First-principles data

According to r2SCAN+U+rVV10, Zn2V3O8 (P4332) has an E_f of -2.23 eV/atom.

At the r2SCAN with HSE06's shift level, amorphous Si64H36 (1.839 g/cc) (remark: a learned potential made the glass; this method failed a lab check: refractive index) shows a n(633 nm) of 3.157.

At the DFT (r2SCAN) level, Cs2LiNiCl6 (P-3m1) shows a Curie temperature of 86 K, a mean-field transition temperature TMF of 169 K, a ΘCW of 169 K and a bandwidth of the spin-wave dispersion of 131 meV.

According to r2SCAN+rVV10 with HSE06 band edges, Bi on Se's site in Ca2Bi2Se5 (P-3m1) (site 2d at 1/3 2/3 0.41, in the growth that favours it most) (remark: further charges may be stable) has a charge-state +3 formation energy (EF at the VB maximum) of -0.65 eV, a charge-state +2 formation energy (EF at the VB maximum) of 0.26 eV, a charge-state +1 formation energy (EF at the VB maximum) of 0.47 eV, a charge-state 0 formation energy (EF at the VB maximum) of 1.13 eV and a charge-state -1 formation energy (EF at the VB maximum) of 1.38 eV.

At the DFT (r2SCAN) level, Pd2PtGe2 (Cmc21) shows a density of states at the Fermi energy of 0.30 per eV per atom.

According to r2SCAN+U, Mg6MnFeO8 (P4/mmm) has an E_f of -2.69 eV/atom.

At the DFT (r2SCAN) level, Ca2Mg5Si8O22F2 (#12) shows a maximum phonon frequency of 1177 cm^-1, a highest LO phonon frequency at Γ of 1177 cm^-1, a mean phonon frequency of 490 cm^-1, a first-moment Debye temperature of 940 K, a largest gap in the phonon spectrum of 89 cm^-1 and a ZPVE of 91.2 meV atom⁻¹.

According to r2SCAN+rVV10, C13H11ClCuN3 (Cmc21) has a copper electric field gradient (Vzz) of -11.5 ×10²¹ V/m², an asymmetry parameter η of the Cu EFG tensor of 0.37, a magnitude of CQ(Cu) of 61.0 MHz, a frequency of the uppermost Cu NQR line of 31.2 MHz, a chlorine electric field gradient (Vzz) of 8.70 ×10²¹ V/m² and an asymmetry parameter η of the Cl EFG tensor of 0.30.

At the DFT (r2SCAN) level, Pd3Pt5 (#123) shows a μ0M of 0.23 T and a spin polarisation P(EF) of -24 %.

According to DFT (r2SCAN), BaTi(PO4)2 (C2/m) has a shear modulus of 45.7 GPa, an elastic modulus (E) of 113 GPa, a ν of 0.23, a density ρ of 3.74 g/cc, an incompressibility K of 60.5 GPa and an A^U of 0.89.

At the DFT (r2SCAN) level, Fe3IrN (#221) shows a mean atomic volume of 11.3 Å^3/atom.

At the hybrid DFT (HSE06) level, FeCo3Ni3 (#176) ((0001)-plane biaxial strain: -1.2%) shows a density of states within about 0.4 eV of the Fermi energy of 0.363 states/eV per atom, a spin polarisation near the Fermi level of -42.07 % and a maximum local spin moment of 3.215 μ_B.

According to SCAN+rVV10, NbS2H (#160) has a mean atomic volume of 15.2 Å^3/atom.

According to r2SCAN+rVV10, yttrium nickel borocarbide (#139) ((100)-plane biaxial strain: +1.2%) has a density of states within about 0.2 eV of the Fermi energy of 0.512 states/eV per atom.

According to DFT (r2SCAN), FeCo5 (#189) has a lowest Γ-point phonon frequency excluding acoustic modes (imaginary reported as negative) of -245.6 cm^-1.

According to r2SCAN+U, ScCrO4 (#141) has a calculated direct gap Eg^dir of 0.55 eV.